## Y4SiSbTe2 (space group P2/m, No. 10)
r2SCAN+rVV10 results
resistivity times mean free path along worst axis: 31.1 ×10⁻¹⁶ Ω m²

## Mg2OSe (space group Pmmn, No. 59), holes
r2SCAN with spin–orbit coupling results
Seebeck coefficient at 300 K (doping 1e+18 per cm³): 615 μV/K
Seebeck coefficient at 300 K (doping 1e+19 per cm³): 417 μV/K
Seebeck coefficient at 300 K (doping 1e+20 per cm³): 220 μV/K
Seebeck coefficient at 300 K (doping 1e+21 per cm³): 44 μV/K

## La2Si2O7 (space group P1, No. 1)
r²SCAN results
elastic constant (C11): 258 GPa
elastic constant (C12): 81.8 GPa
elastic constant (C13): 78.1 GPa
elastic constant (C22): 200 GPa
elastic constant (C23): 90.7 GPa
elastic constant (C33): 199 GPa

## Ca2As (space group I4/mmm, No. 139), mobile electrons
HSE06 with spin–orbit coupling results
highest power factor over relaxation time (with a coefficient of at least 100 microvolt per K, 900 K): 23 ×10¹⁰ W/(m K² s)

## Ru2Ir (space group Pnma, No. 62)
r²SCAN results
resistivity times mean free path along worst axis: 7.11 ×10⁻¹⁶ Ω m²

## film of TiAl3(101) (I4/mmm) on CaMgC2O6(10-14) (R-3)
r2SCAN+rVV10 results
remark: this method failed a lab check: work of separation
work of separation: 0.664 J/m²

## Na2AgPuI6 (space group R3, No. 146)
r2SCAN+U results
field gradient Vzz (Ag): -0.39 ×10²¹ V/m²
field gradient's asymmetry (Ag): 0.74

## K3SrCd2Cl9 (space group P-3m1, No. 164)
r2SCAN+rVV10 results
mean electron mass: 0.40 electron masses

## Zn4As3P5 (space group P1, No. 1)
r²SCAN results
hole mass (harmonic mean over directions): 0.495 m_e

## CrVO4-type PVO4 (space group Cmcm, No. 63), Si replacing P, 1 out of 6
r²SCAN results
remark: not the ground state
lattice constant a: 5.244 Å
lattice constant b: 7.798 Å
lattice constant c: 6.300 Å
mean distance from the doped site to its 4 nearest neighbours: 1.628 Å
change in volume per atom: -0.203 %

## Ra3Zr2S7 (space group I4/mmm, No. 139)
r2SCAN+rVV10 results
energy above hull: 0.0 meV/atom
cohesive energy: 5.39 eV/atom
density: 5.47 g/cm³
formation energy with spin-orbit coupling: -2.179 eV/atom

## NaCeTiO4 (space group P4/nmm)
HSE results
sizes of the largest moments within atomic spheres (Ce): 0.94 μB

## Mg2B24C (space group P-4n2, No. 118), (0 0 1) surface, top layer Mg, then 2 B
r²SCAN results
work function: 4.40 eV

## amorphous As34In9Se57
r2SCAN+rVV10 results
remark: a learned potential made the glass; this method failed its lab check; its conductivities tend to be low
Allen-Feldman thermal conductivity (100 K): 0.140 W/(m K)
Allen-Feldman thermal conductivity (150 K): 0.149 W/(m K)
Allen-Feldman thermal conductivity (200 K): 0.153 W/(m K)
Allen-Feldman thermal conductivity (250 K): 0.155 W/(m K)
Allen-Feldman thermal conductivity (400 K): 0.157 W/(m K)
Allen-Feldman thermal conductivity (500 K): 0.158 W/(m K)

## Li2(OH)I (space group Pnma, No. 62), F replacing O
HSE results
transition level above valence band (+1/-1): 2.87 eV
transition level below conduction band (+1/-1): 2.58 eV

## Cs3CuTeS9 (space group Cmce, No. 64)
r2SCAN+rVV10 results
electron density of states mass: 3.7 m_e
effective density of conduction states at 300 K: 1.8e+20 per cm³
distance to the next conduction band: 0.00 eV
hole mass: 5.0 m_e
hole density of states mass: 6.4 m_e
effective density of valence states at 300 K: 4.1e+20 per cm³